Calculated properties

At the DFT (r2SCAN) level, rubidium iodide (space group No. 194) shows a magnetic moment of 0.00 μB/formula unit.